When InGa15N16 [I-43m, No. 217] is calculated with HSE06, the volume of the unit cell is 743.0 Å³, the number of atoms in the cell is 64 and the volume per atom is 11.61 Å³. We ran GGA-PBEsol on Hf3GeN [Cmcm, No. 63] and found that its volume of the unit cell (Z = 4) is 316.4 Å³. When NaH [Fm-3m] is calculated with PET-OMAD-S (machine-learned potential), the volume of the unit cell is 110.3 Å³ and the number of formula units Z is 4. When LaPtGe [R32, No. 155] is calculated with r²SCAN, the volume of the unit cell (hexagonal axes) is 603.7 Å³ and the number of atoms in the cell is 27.